Rh2CuZn6 intermetallic (space group C2/m) / r²SCAN / reflectance (450 nm) 49 % / reflectance (550 nm) 57 % / reflectance (633 nm) 59 % / reflectance (650 nm) 59 %